First-principles data

Pb₂NbSnO₆ (space group P4/mmm) was studied in MACE-MPA-0 (machine-learned potential), where its cell volume (10 atoms) equals 140.3 Å³.